Simulation summary

At the PBE0 level, a W-on-Hf substitution neighboring a Ba-on-Hf substitution in monoclinic hafnium dioxide (remark: the host may rearrange around Ba_Hf–W_Hf(+2); the host may rearrange around Ba_Hf–W_Hf(+3)) shows a triple donor level (3+/2+) above Ev of 0.71 eV.